According to r²SCAN, trigonal Ba1 Ge2 In2 (P-3m1) has an avg. Bader charge (Ba) of 1.27 e, an avg. Bader charge (In) of 0.36 e and an avg. Bader charge (Ge) of -0.99 e.
At the PET-MAD-S 1.6 (machine-learned potential) level, orthorhombic ordered Sn0.25Ge0.125Si0.625 (Imm2) shows a bulk modulus B of 69 GPa.
According to r²SCAN+rVV10, orthorhombic Ba1 Br6 Na4 (Cmcm) has a Ba 5p electron count per atom (filled states) of 6.0, a centroid of the occupied Ba 5p PDOS (E_VBM = 0) of -11.11 eV, a Br 4p electron count per atom (filled states) of 5.8 and a centroid of the occupied Br 4p PDOS (E_VBM = 0) of -1.00 eV.
At the r²SCAN level, orthorhombic Ce3 In1 S6 (P2_12_12) shows an electron effective mass along c of 0.70 m₀, an effective electron mass in the a direction of 0.83 m₀ and an electron effective mass along the b axis of 2.6 m₀.
At the r²SCAN with HSE06 band edges level, F on O's site in Mg5ZnO6 (C2/m) (site 8j at 0.25 0.17 0.25) (remark: further charges may be stable) shows a number of unpaired electrons in the +1 charge state of 0.00 and a number of unpaired electrons in the 0 charge state of 1.
At the GGA-PBEsol level, tetragonal B2 Co2 Pr1 (I4/mmm) shows a density of states N(E) averaged over approximately EF ± 0.2 eV of 1.396 states/eV per atom, a spin polarization ratio near the Fermi energy of 77.41 % and a maximum local spin moment of 1.811 Bohr magnetons.
According to r²SCAN+rVV10, Ba2CaS3 (P-3m1) has a bulk modulus B of 51 GPa.
According to r²SCAN+rVV10 with HSE06 band edges, RbHoS2 (11-20)/Sr2TiO4 (001) (remark: 4f levels left out) has a valence band offset of RbHoS2 with respect to Sr2TiO4 of 1.25 eV and a conduction band offset of RbHoS2 with respect to Sr2TiO4 of 0.87 eV.
At the r²SCAN level, orthorhombic Ca2 Ir1 Sr1 (Pnma) shows a magnitude of the Ca quadrupole coupling constant of 3.14 MHz and a highest Ca NQR frequency of 0.665 MHz.
At the HSE06 level, tetragonal N1 Pa1 Pb1 S2 (P4/nmm) shows a theoretical electronic band gap of 1.21 eV.
At the r²SCAN+rVV10 level, CoNb2Se4S2 (C2/m) shows a magnetic moment of 0.00 μB/atom.
According to r²SCAN+rVV10, rhombohedral Ca1 Mg1 Te2 (R-3m) (for T = 300 K) has a phonon frequency below which 50% of the heat is carried of 52 cm-1 and a phonon frequency below which 90% of the heat is carried of 102 cm-1.
At the r²SCAN+rVV10 level, orthorhombic As1 Cu1 P1 Sr2 (Pmmn) shows a CIE 1976 lightness of 60, an a* coordinate in CIELAB color space of -3, a colour coordinate b* of -11 and a C*ab of 12.
At the r²SCAN level, monoclinic Ni2 Pt2 V1 (C2/c) shows a N_3d(EF) of V in states/(eV·V atom) of 1.30, a N_3d(EF) of Ni in states/(eV·Ni atom) of 1.04 and a N_5d(EF) of Pt in states/(eV·Pt atom) of 0.54.
At the MS2 level, ThCr2Si2-type SrRh2As2 (+2.4% [001] uniaxial strain) shows an atomic volume of 19.8 Å³/atom.
At the r²SCAN level, tetragonal Ca1 P2 Ru2 (I4/mmm) (in the unit cell of CaCo2P2) shows a density of states N(E) averaged over approximately EF ± 0.2 eV of 0.327 states/eV per atom.
According to r²SCAN+U, CrNbO4 (P2/c) has a calculated density of 5.42 g/cm³ and an energy relative to competing phases of -22 meV atom⁻¹.
According to r²SCAN, monoclinic Nb1 O4 Rb1 Sr1 (P2_1/m) has a DOS effective mass md* of the conduction band of 0.63 m₀, a conduction-band effective DOS at 300 K of 1.2e+19 per cm³, an energy separation between the two lowest conduction bands of 0.81 eV, a mh of 4.7 m₀, a hole DOS effective mass of 9.0 m₀ and an effective density of states for holes at T = 300 K of 6.8e+20 per cm³.
According to revTPSS, PbHfO3 (Pbam) has a bulk modulus B of 136 GPa. In experiments on it, the bulk modulus is 142 GPa (orthorhombic perovskite).
According to r²SCAN+rVV10 shifted to the HSE06 gap, rhombohedral Ca1 Mg1 P2 Se6 (R3) has a long-wavelength index of refraction of 2.46, an electronic dielectric constant of 6.04, an optical constant n at 589 nm of 2.61, a Δn (long-wavelength limit) of 0.290, an optical birefringence at 589 nm of 0.346 and an Abbe's number of 13.
According to r²SCAN, SiBO2N (Ima2) has an atomic volume of 14.1 Å³/atom.
According to r²SCAN, orthorhombic Au1 Ba2 Mg1 (Amm2) has a minimum Mg–Au interatomic distance of 2.78 angstrom, a minimum Ba–Mg interatomic distance of 3.54 angstrom and a minimum Ba–Au interatomic distance of 3.55 angstrom.
According to r²SCAN, Se in place of Sb at the interface of InAs on GaSb(001) (1.33×10¹⁴ per cm²) has an energy for Sb-site substitution in the GaSb interior with respect to the main interfacial site of 0.26 eV, an energy change on moving the impurity from the main interface site to the Sb site in the 7th atomic layer of GaSb of 0.26 eV, an energy on the Sb site in the third GaSb atomic layer relative to the main interface site of 0.23 eV and an energy on the Sb site in the first atomic layer of GaSb relative to the main interface site of 0.00 eV.
According to r²SCAN, a (201) slab of tetragonal Cd1 Ge2 Nd2 (P4/mbm) (top layer Ge, then Nd) has a change in distance of the outermost Ge atoms from the slab midplane on relaxation of -0.02 angstrom.